Compound, Space group, System, Functional, Remark, Result, measured
zinc-blende ZnSe, F-43m, Ti on Zn's site, HSE06 hybrid DFT, -, E(+2/+1) - E_VBM 0.36 eV; E_CBM - E(+2/+1) 2.06 eV; E(+1/0) - E_VBM 1.40 eV; E_CBM - E(+1/0) 1.02 eV, "ZnSe (F-43m): defect level above the valence band = 1.75 eV (for Ti, donor (0/+), substitutional on cation site)"
ordered Mg0.5Cd0.5SnAs2, I-4, missing arsenic atom (v_As), r2SCAN+rVV10 with HSE06 band edges, further charges may be stable, E(0/-1) - E_VBM 0.57 eV; E_CBM - E(0/-1) 0.27 eV, -
ZrS3, P21/m, "P on S's site, site 2e at 0.03 0.25 0.83", HSE06 hybrid DFT, -, E(0/-1) - E_VBM 1.29 eV; E_CBM - E(0/-1) 0.69 eV, -
majindeite (Mg2Mo3O8), -, "missing oxygen atom (v_O), Wyckoff position 2a (0, 0, 0.08)", HSE06 hybrid DFT, further charges may be stable, E(+1/0) - E_VBM 0.89 eV; E_CBM - E(+1/0) 1.01 eV, -
hexagonal Ga2S3, -, "magnesium replacing gallium (Mg_Ga), Wyckoff position 6a (0.01, 0.33, 0)", r2SCAN with HSE06 band edges, -, E(0/-1) - E_VBM 0.83 eV; E_CBM - E(0/-1) 2.09 eV, -
CaZnO2, Pna21, lanthanum replacing calcium (La_Ca), r2SCAN with HSE06 band edges, -, E(+1/0) - E_VBM 3.77 eV; E_CBM - E(+1/0) 0.07 eV, -
ordered ZnGe0.5Si0.5P2, I-4, hydrogen in an interstitial position (H_i), r2SCAN with HSE06 band edges, -, E(+1/-1) - E_VBM 1.25 eV; E_CBM - E(+1/-1) 0.64 eV, -
ZnSnAsP, I212121, missing arsenic atom (v_As), HSE06 hybrid DFT, -, E(+1/0) - E_VBM 0.42 eV; E_CBM - E(+1/0) 0.72 eV; E(0/-1) - E_VBM 0.69 eV; E_CBM - E(0/-1) 0.45 eV, -
Sn2O3, R-3, carbon replacing oxygen (C_O), HSE06 hybrid DFT, -, E(-1/-2) - E_VBM 1.44 eV; E_CBM - E(-1/-2) 1.77 eV, -
BiIrS, P213, Br on S's site, r2SCAN with HSE06 band edges, further charges may be stable, E(+1/0) - E_VBM 1.39 eV; E_CBM - E(+1/0) 0.01 eV, -
In2GeSe, I-42d, antisite selenium on the indium sublattice (Se_In), r2SCAN+rVV10 with HSE06 band edges, -, E(+1/0) - E_VBM 0.04 eV; E_CBM - E(+1/0) 0.45 eV; E(0/-1) - E_VBM 0.48 eV; E_CBM - E(0/-1) 0.01 eV, -
scheelite-type SrCrO4, -, missing chromium atom (v_Cr), r2SCAN with HSE06 band edges, -, E(+3/+2) - E_VBM 0.61 eV; E_CBM - E(+3/+2) 3.24 eV; E(+2/+1) - E_VBM 1.06 eV; E_CBM - E(+2/+1) 2.79 eV; E(+1/0) - E_VBM 3.04 eV; E_CBM - E(+1/0) 0.81 eV, -
ordered Mg0.25Cd0.5Zn0.25O, Imma, aluminum replacing magnesium (Al_Mg), HSE06 hybrid DFT, further charges may be stable, E(+1/0) - E_VBM 1.92 eV; E_CBM - E(+1/0) 0.00 eV, -
tetragonal GeO2, -, silicon replacing germanium paired with a missing germanium atom (Si_Ge–v_Ge), PBE0, Si_Ge–v_Ge(+2) can rearrange into a lower defect; the host may rearrange around Si_Ge–v_Ge(0); Si_Ge–v_Ge can rearrange into a lower defect, E(+2/0) - E_VBM 0.50 eV, -
MgHg2CdTe4, I-42m, In on Cd's site, HSE06 hybrid DFT, -, E(+1/0) - E_VBM 1.11 eV; E_CBM - E(+1/0) 0.00 eV, -
LaSiBO5 stillwellite, P31, hydrogen in an interstitial position (H_i), r2SCAN with HSE06 band edges, -, E(+1/-1) - E_VBM 4.06 eV; E_CBM - E(+1/-1) 3.12 eV, -
K2LiInAs2, Cmce, antisite indium on the lithium sublattice (In_Li), HSE06 hybrid DFT, further charges may be stable, E(+2/+1) - E_VBM 1.26 eV; E_CBM - E(+2/+1) 0.16 eV; E(+1/0) - E_VBM 1.39 eV; E_CBM - E(+1/0) 0.02 eV, -
SrZr4(AsO4)6, R-3, "N on O's site, site 18f at 0.01 0.18 0.09", DD-RSH-CAM, -, E(+1/0) - E_VBM 3.37 eV; E_CBM - E(+1/0) 5.61 eV; E(0/-1) - E_VBM 4.74 eV; E_CBM - E(0/-1) 4.24 eV, -
In3AlSb4, I-42m, interstitial In, HSE06 hybrid DFT, further charges may be stable, E(+1/0) - E_VBM 0.83 eV; E_CBM - E(+1/0) 0.00 eV, -
InGa2As3, Cc, "missing arsenic atom (v_As), Wyckoff position 4a (0.36, 0.41, 0.11)", DD-RSH-CAM, -, E(+1/0) - E_VBM 0.73 eV; E_CBM - E(+1/0) 0.42 eV; E(0/-1) - E_VBM 0.74 eV; E_CBM - E(0/-1) 0.41 eV, -
La2ZnPdO6, P21/c, aluminum replacing zinc (Al_Zn), HSE06 hybrid DFT, further charges may be stable, E(+1/0) - E_VBM 2.19 eV; E_CBM - E(+1/0) 0.75 eV, -
SrTiN2, P4/nmm, niobium replacing titanium (Nb_Ti), r2SCAN with HSE06 band edges, further charges may be stable, E(+1/0) - E_VBM 1.95 eV; E_CBM - E(+1/0) 0.01 eV, -
chalcopyrite AgGaSe2, I-42d, hydrogen in an interstitial position (H_i), DD-RSH-CAM, -, E(+1/-1) - E_VBM 1.59 eV; E_CBM - E(+1/-1) 0.30 eV, -
wurtzite GaN, P63mc, cadmium replacing gallium paired with phosphorus replacing nitrogen (Cd_Ga–P_N), r2SCAN meta-GGA, Cd_Ga–P_N(+5) can rearrange into a lower defect; Cd_Ga–P_N(+5) may not be converged; Cd_Ga–P_N(+4) can rearrange into a lower defect; Cd_Ga–P_N(+4) may not be converged; Cd_Ga–P_N can rearrange into a lower defect, E(+5/+4) - E_VBM -0.05 eV, -
YSi3N5, P212121, hydrogen in an interstitial position (H_i), DD-RSH-CAM, -, E(+1/-1) - E_VBM 3.72 eV; E_CBM - E(+1/-1) 2.18 eV, -
ordered Zr0.5Ti0.5O2, P2/c, "nitrogen replacing oxygen (N_O), Wyckoff position 4g (0.26, 0.44, 0.99)", r2SCAN with HSE06 band edges, further charges may be stable, E(+3/-1) - E_VBM 1.88 eV; E_CBM - E(+3/-1) 2.86 eV, -
BaP8, P-1, "germanium replacing phosphorus (Ge_P), on the 2i (0.1, 0.73, 0.96) site", r2SCAN with HSE06 band edges, -, E(+1/0) - E_VBM 0.21 eV; E_CBM - E(+1/0) 1.23 eV; E(0/-1) - E_VBM 0.43 eV; E_CBM - E(0/-1) 1.02 eV, -
Sr2YAlTe5, Cmc21, antisite aluminum on the yttrium sublattice (Al_Y), r2SCAN+rVV10 with HSE06 band edges, -, E(+1/0) - E_VBM 0.01 eV; E_CBM - E(+1/0) 1.75 eV; E(0/-1) - E_VBM 1.58 eV; E_CBM - E(0/-1) 0.18 eV, -
Ag3NbS4, P-43m, Ni on Nb's site, HSE06 hybrid DFT, further charges may be stable, E(0/-1) - E_VBM 0.73 eV; E_CBM - E(0/-1) 1.83 eV; E(-1/-2) - E_VBM 2.01 eV; E_CBM - E(-1/-2) 0.55 eV; E(-2/-3) - E_VBM 2.42 eV; E_CBM - E(-2/-3) 0.14 eV, -
Ba3MgNb2O9, P-3m1, Co on Mg's site, r2SCAN with HSE06 band edges, further charges may be stable, E(0/-1) - E_VBM 3.44 eV, -
4H-SiC, -, aluminum replacing silicon paired with a missing carbon atom (Al_Si–v_C), r2SCAN meta-GGA, -, E(+1/0) - E_VBM 1.56 eV; E(0/-1) - E_VBM 2.09 eV; E(-1/-2) - E_VBM 2.56 eV, -
chalcopyrite MgGeAs2, -, aluminum replacing magnesium (Al_Mg), HSE06 hybrid DFT, further charges may be stable, E(+1/0) - E_VBM 1.52 eV; E_CBM - E(+1/0) 0.01 eV, -